DFT results

With r2SCAN+U, we obtain for the radium yttrium cobalt oxide Ra<sub>2</sub>YCo<sub>3</sub>O<sub>7</sub> (space group P2/m, #10) a net spin moment μ<sub>S</sub> from a spin-orbit calculation of 2.42 μB per formula unit. Calculations on Sc4CSe2 (space group Cmmm) with DFT-r2SCAN yield an elastic stiffness constant C<sub>44</sub> of 46.9 GPa, an elastic stiffness constant C<sub>55</sub> of 71.4 GPa and an elastic stiffness constant C<sub>66</sub> of 46.7 GPa. With DFT-r2SCAN, we obtain for intermetallic HgTl<sub>2</sub>Pb<sub>2</sub> (space group I4/mmm, #139) a shortest Hg–Tl bond length of 3.35 Å and a closest Pb–Pb contact distance of 3.40 Å. Calculations on the (112) surface of NaCuZnSiS4 (space group I-4) with DFT-r2SCAN yield a surface energy γ of 0.37 J/m². Calculations on Zr4NiCu (space group P4/mcc) with DFT-r2SCAN yield a lattice constant a of 6.582 Å, a unit-cell parameter c of 5.171 Å, a mass density of 7.222 g/cc, a mean NN distance of 2.696 Å and a smallest interatomic separation of 2.586 Å. Calculations on ZrTi3N2 (space group Imma) (at 8 GPa) with DFT-r2SCAN yield a min. optical phonon freq. at Γ (imag. as negative) of 63.23 cm^-1. Calculations on the cubic PrCd(100)/tetragonal Cs<sub>2</sub>HgO<sub>2</sub>(001) interface with r2SCAN+rVV10 with HSE06 band edges (remark: this method failed a lab check: a barrier's change between two metals on one substrate; 4f levels left out) yield an n-type barrier height of 1.33 eV and a p-type barrier height of 2.07 eV. Calculations on the CdS–Zn<sub>0.5625</sub>Cd<sub>0.4375</sub>Se<sub>0.9375</sub>Te<sub>0.0625</sub> heterointerface, (001) orientation, at the in-plane lattice constant of InP with HSE06+SOC yield a ΔE<sub>c</sub> (second layer relative to the first layer) of 0.252 eV, a ΔE<sub>v</sub> (first layer relative to the second layer) of -0.668 eV, a calculated band gap E<sub>g</sub> of the first layer of 2.092 eV and a calculated band gap E<sub>g</sub> of the second layer of 1.676 eV. With r2SCAN with HSE06 band edges, we obtain for Li on Zn's site in Mg3ZnO4 (space group P-43m) (remark: further charges may be stable) a zero-phonon energy for electron capture at a centre of charge 0 of 2.65 eV, a relaxation energy E<sub>rel</sub> (electron capture, initial charge 0) of 1.09 eV, an average phonon energy for electron capture in charge state 0 of 57 meV, a lower bound on the Huang–Rhys factor S for electron capture in charge state 0 of 19.0, a classical CC-diagram barrier to nonradiative electron trapping by a defect of charge 0 of 0.56 eV and a vertical emission energy for radiative electron capture by the 0 state of 1.57 eV. With DFT-r2SCAN, we obtain for cubic Pb<sub>2</sub>ScTaO<sub>6</sub> (space group Fm-3m, #225) a conduction-band density-of-states effective mass of 0.64 m₀, an effective density of states for electrons at room temperature of 1.3e+19 per cm³, a ΔE to next CB of 0.76 eV, a valence-band hole effective mass of 0.64 m₀, a m<sub>dh</sub>* of 1.4 m₀ and an effective valence band density of states (300 K) of 4.3e+19 per cm³. Calculations on BaGeSi3O9 (space group P-6c2) (at 600 K) with DFT-r2SCAN yield a size of cubic forces relative to harmonic forces in per cent for classical thermal motion of 18, a 100 × τ<sub>4ph</sub>⁻¹/τ<sub>total</sub>⁻¹ for heat-carrying modes of 13 and a percentage of lattice thermal conductivity from wave-like tunnelling of 29. With r2SCAN+U, we obtain for the silver chromium fluoride Ag<sub>5</sub>Cr<sub>2</sub>F<sub>12</sub> (space group C2/m, #12) a B<sub>0</sub> of 59 GPa.